First-principles data

At the r2SCAN+U+rVV10 level, CuMn₃Br₈ [No. 12] shows an energy cost of exfoliation per unit area (ΔE_exf) of 13.2 meV/Å², an exfoliation energy of 56 meV/atom, an ionization potential of the 2D sheet of 6.73 eV and an electron affinity (EA) of a single layer of 6.40 eV.
At the r2SCAN+rVV10 level, Ba₈IrAu₂ [No. 12] shows an energy cost of exfoliation per unit area (ΔE_exf) of 36.0 meV/Å², an exfoliation energy of 227 meV/atom, a monolayer density of states at the Fermi level of 0.84 per eV per atom, a monolayer WF of 2.44 eV and an overall nucleus-to-nucleus thickness of the 2D sheet of 5.29 Å.
At the r2SCAN+D4 level, Bi2AsSe2 [C2/m] shows an energy cost of exfoliation per unit area (ΔE_exf) of 33.4 meV/Å².
At the r2SCAN+D4 level, TaNbS4 [Pmmn] shows an energy cost of exfoliation per unit area (ΔE_exf) of 17.7 meV/Å² and an exfoliation energy E_exf (dispersion term omitted) of 4.83 meV/Å².
According to r2SCAN+rVV10, ScPSe3S [P-1] has an energy cost of exfoliation per unit area (ΔE_exf) of 16.4 meV/Å², an exfoliation energy of 58 meV/atom, an ionization potential of the 2D sheet of 6.26 eV and an electron affinity (EA) of a single layer of 4.55 eV.